Calculations on B₄O₈Si (space group I-42m) with DFT (r2SCAN) yield a density of 1.77 g/cm³, an energy above competing phases of 54 meV/atom and a cohesive energy of 6.61 eV/atom.